1. CdF6InMo (space group P312): mBEEF volume of the conventional unit cell 169.4 Å³, number of formula units Z 1